MgZrN2 (I4_1/amd, #141) by strained cells' stresses (r²SCAN) => longitudinal modulus, as AMSET was given it 388 GPa